DFT results

cesium copper manganese selenide Cs2CuMnSe4 (No. 70) by r2SCAN+rVV10 -> total magnetic moment per atom 0.25 Bohr magnetons per atom
CsReCl2F6 (P21/c) by r²SCAN -> total magnetic moment per atom 0.20 Bohr magnetons per atom
yttrium silver neptunium sulfide YAgNpS4 (No. 74) by r2SCAN+rVV10 -> total magnetic moment per atom 0.00 Bohr magnetons per atom
cesium sodium silver fluoride CsNa4Ag3F12 (No. 204) by r²SCAN -> total magnetic moment per atom 0.10 Bohr magnetons per atom
Lu-Mg compound LuMg2 (No. 227) by r²SCAN -> total magnetic moment per atom 0.00 Bohr magnetons per atom
ordered Ta0.5Nb0.5Po3 (No. 38) by r2SCAN+rVV10 -> total magnetic moment per atom 0.00 Bohr magnetons per atom
CoBiSeO6 (No. 163) by r2SCAN+U -> total magnetic moment per atom 0.00 Bohr magnetons per atom
lithium scandium oxide LiSc2O3 (No. 71) by r²SCAN -> total magnetic moment per atom 0.00 Bohr magnetons per atom
ilmenite-type lithium metaarsenate (No. 148) by r2SCAN+U -> total magnetic moment per atom 0.00 Bohr magnetons per atom
Cd2Pd(BF4)2F6 (P-3) by r2SCAN+rVV10 -> total magnetic moment per atom 0.00 Bohr magnetons per atom
titanium vanadium oxide Ti3VO8 (No. 21) by LDA -> total magnetic moment per atom 0.08 Bohr magnetons per atom
BiNbO4 (Pnna) by r²SCAN -> total magnetic moment per atom 0.00 Bohr magnetons per atom